[PBEsol] AuAg3C4N4S4 (Pm, No. 6): ΔH_f = 0.32 eV per atom
[HSE06] PtPdB (Fdd2, No. 43) (remark: doubtful: it includes the strain energy of another functional's geometry): ΔH_f = -0.42 eV per atom
[r²SCAN] PtNi8Ca3 (R-3m, No. 166): ΔH_f = -0.26 eV per atom
[r2SCAN+rVV10] Dy2BaTe4 (Pnma, No. 62): ΔH_f = -1.84 eV per atom
[HSEsol] KCl: ΔH_f = -2.10 eV per atom [experiment: formation enthalpy = -104.4 kcal/mol (NaCl type, 298 K)]
[r²SCAN] Ca6Pd5Zn (Immm): ΔH_f = -0.59 eV per atom
[r2SCAN+rVV10] Pt4PdTe8 (R-3m, No. 166): ΔH_f = -0.35 eV per atom
[SCAN] Al9LaCa2 (R-3m, No. 166) (remark: doubtful: it includes the strain energy of another functional's geometry): ΔH_f = -0.34 eV per atom
[r²SCAN] CuCo4Ti5 (P4/mmm, No. 123): ΔH_f = -0.33 eV per atom
[rVV10] Mo3NbS8 (Imm2, No. 44): ΔH_f = -1.01 eV per atom
[r2SCAN+rVV10] Zr9Cs4N12 (P-3, No. 147): ΔH_f = -1.43 eV per atom
[r2SCAN+rVV10] UAg2Tl2Se4 (C2/m, No. 12): ΔH_f = -0.77 eV per atom